[r2SCAN] Sc3V6C8 (scandium vanadium carbide) (R-3, #148): net moment per formula unit = 0.00 μB
[r2SCAN] Mg4Pt2GaGe (P-6m2): net moment per formula unit = 0.00 μB
[r2SCAN] Fe2AlGe (Fm-3m): net moment per formula unit = 0.00 μB
[r²SCAN+SOC] HfV2O (hafnium vanadium oxide) (Cmmm, #65) (remark: another spin order may be lower): net moment per formula unit = 0.99 μB
[HSE06] MnGe4Se5 (I4) (remark: other calculations of this phase find no net moment): net moment per formula unit = 5.0 μB
[PBE] ScFeS3 (scandium iron sulfide) (Pm-3m, #221) (remark: doubtful; another spin order may be lower): net moment per formula unit = 2.57 μB
[r2SCAN] Sr2VAs2O9 (Cc, #9): net moment per formula unit = 0.99 μB
[EV93] BaMoCl6 (R-3): net moment per formula unit = 2.00 μB